## Mg₂SSe [R3m]
GGA-PBE results
unit cell volume (hexagonal axes, 24 atoms): 597.9 Å³